First-principles data

1. Ti₅NbN₆ in P-3m1: AM05 density of states within about 0.4 eV of the Fermi level 0.428 states/eV per atom
2. B2 RuAl, Ta dopant on a Ru site, substituted fraction x = 1/16: TM density of states within about 0.4 eV of the Fermi level 0.606 states/eV per atom
3. Y5Ge3 in P63/mcm: vdW-DF-cx density of states within about 0.4 eV of the Fermi level 0.640 states/eV per atom
4. antiperovskite Sc₃CSn: rMS-RPBEl density of states within about 0.4 eV of the Fermi level 0.466 states/eV per atom
5. TiIrPt₂ in P4/mmm, neutral Ir vacancy defect, supercell size: 32 atoms: HSE06 density of states within about 0.4 eV of the Fermi level 0.366 states/eV per atom
6. Y₂IrNi in Fm-3m: r2SCAN density of states within about 0.4 eV of the Fermi level 0.527 states/eV per atom
7. Co₂B in I4/mcm, Zn dopant on a Co site, substituted fraction x = 1/16: PBEsol density of states within about 0.4 eV of the Fermi level 1.004 states/eV per atom, spin polarisation near the Fermi level -41.52 %, net spin moment of the cell 12.06 μB, largest spin moment on one atom 1.159 μB
8. CaPd₂Au₄ in I4/mmm, Cd dopant on an Au site, substituted fraction x = 1/16: PBEsol density of states within about 0.4 eV of the Fermi level 0.351 states/eV per atom
9. Fe₅Co₂Ni in I4/mmm, neutral Ni vacancy defect, supercell size: 32 atoms: r2SCAN density of states within about 0.4 eV of the Fermi level 0.502 states/eV per atom, spin polarisation near the Fermi level -46.29 %, net spin moment of the cell 73.09 μB, largest spin moment on one atom 2.959 μB
10. BaPtIn₃ in P4/nmm, neutral Pt vacancy defect, supercell size: 30 atoms: r2SCAN density of states within about 0.4 eV of the Fermi level 0.465 states/eV per atom
11. LaAuCu₄ in F-43m, Ag dopant on an Au site, substituted fraction x = 1/4: PBEsol density of states within about 0.4 eV of the Fermi level 0.456 states/eV per atom
12. A15 Nb3Al in Pm-3n: HSE06 density of states within about 0.4 eV of the Fermi level 1.027 states/eV per atom
13. YNiIn in P31m, Ti dopant on an Y site, substituted fraction x = 1/9: HSE03 density of states within about 0.4 eV of the Fermi level 0.551 states/eV per atom
14. Ti2Si2O7 in C2/m, +1.5% uniaxial strain along [010]: vdW-DF density of states within about 0.4 eV of the Fermi level 0.443 states/eV per atom, spin polarisation near the Fermi level 90.45 %, largest spin moment on one atom 0.908 μB
15. TaSnS₃Se in P3m1, N dopant on a S site (site 2 of 3), substituted fraction x = 1/12: r²SCAN-L density of states within about 0.4 eV of the Fermi level 0.423 states/eV per atom
16. IrCo₁₁ in P-6m2, Rh dopant on a Co site (site 3 of 6), 9.09% Rh-doped: AM05 density of states within about 0.4 eV of the Fermi level 1.124 states/eV per atom, spin polarisation near the Fermi level -26.97 %, net spin moment of the cell 16.7 μB, largest spin moment on one atom 1.705 μB